DFT results

r2SCAN gives B2AsSb (P-4m2, no. 115) a unit cell volume (Z = 1) of 63.53 Å³.

PBEsol predicts that In2BiS (R-3m, no. 166) has a unit cell volume (hexagonal axes) of 309.1 Å³ and a number of formula units Z of 3.

PET-OMat-S (machine-learned potential) predicts that Nb5Te4 (I4/m, no. 87) has a unit cell volume (18 atoms) of 408.1 Å³.

r2SCAN gives MgZnO2 (R-3m, no. 166) a unit cell volume (hexagonal axes) of 113.9 Å³ and a number of formula units Z of 3.

PET-MAD-S 1.6 (machine-learned potential) gives Ga4PAs3 (Amm2, no. 38) a unit cell volume (16 atoms) of 354.5 Å³.

MACE-MPA-0 (machine-learned potential) gives Sc3CoIn2 (P4/mmm, no. 123) a unit cell volume of 120.4 Å³, a number of atoms in the cell of 6 and a volume per atom of 20.07 Å³.

HSE06 gives In2Al2PAs3 (Cmm2, no. 35) a unit cell volume (16 atoms) of 396.4 Å³.

r2SCAN gives La4Au (I4/m, no. 87) a unit cell volume (Z = 2) of 340.1 Å³.